Computed values

[rev-vdW-DF2] PtS₆SnTi (R3): cell volume (hexagonal axes) = 560.1 Å³, number of formula units Z = 3, volume per atom = 20.75 Å³
[r2SCANh] B2 thallium chloride: unit cell volume (Z = 1) = 56.56 Å³
[MACE-MPA-0 (machine-learned potential)] Ru₂SnU₂ (P4/mbm): volume of the unit cell (10 atoms) = 200.0 Å³
[r²SCAN] Ge₂O₆Ti (C2/c): unit cell volume = 464.6 Å³, number of formula units Z = 4